Ag₃NbS₃Se [R3m]
functional: DFT-HSE06
unit cell volume (hexagonal axes): 698.1 Å³
number of atoms in the cell: 24